FeNi₁₄Ru (space group Amm2) by DFT (r2SCAN) => volume per atom 10.9 A^3/atom